| Crystal | Space group | System | Theory | Remark | Result |
|---|---|---|---|---|---|
| GaS | R-3m, No. 166 | freestanding sheet, 3 layers | PBE+D3(BJ) | - | cleavage energy 0.30 J/m² |
| VPSe3 | P312, No. 149 | - | r²SCAN+rVV10 | - | largest atomic moment 2.27 μB; magnetisation 0.00 T; lead of parallel spins over the best other order -169 meV per magnetic atom |
| hexagonal close-packed Ru | - | at 1.5 GPa | EAM (force field) | without LO-TO splitting | top optical phonon 315 cm⁻¹ |
| Sr3NBi | Pm-3m | - | GGA-PBE | - | volume 29.1 Å³ per atom |
| Ge7Si | P3m1, No. 156 | +0.5% biaxial strain in the (0001) plane | MACE-MPA-0 (machine-learned potential) | - | energy relative to the unstrained cell 0.612 meV/atom; mean in-plane stress, positive in tension 0.840 GPa |
| Mo2TaCuS6 | P63/mcm, No. 193 | - | GGA-PBE | - | energy of formation -0.83 eV per atom |
| TlYS2 | R-3m | - | r²SCAN | - | energy of formation -1.73 eV per atom |
| NbSiC2 | P-4m2 | - | GGA-PBEsol | - | elastic constant C13 149.6 GPa; elastic constant C33 318.0 GPa; elastic constant C44 56.77 GPa; Drude plasma energy (mean over directions) 4.615 eV; Drude plasma energy (in the basal plane) 4.959 eV; Drude plasma energy (along c) 3.834 eV |
| AlBNAs | R3m, No. 160 | - | PET-OMAD-S (machine-learned potential) | - | bulk modulus 147 GPa |
| ThPt2Al3 | P6/mmm | - | r²SCAN | - | density 10.71 g/cm³; cohesive energy 5.76 eV/atom; states at Fermi level 0.357 per eV per atom |
| Nb-doped WS2 (10^20.38 cm⁻³) grown at 1100 °C with an anion share of 0.75 | - | - | HSE06 defect energies with mass action | - | log10 of the holes per cm³ 20.38; supersaturation -0.169 eV |
| RbCl3 | P63/mmc, No. 194 | - | r²SCAN+rVV10 | - | net moment 0.00 μB per atom |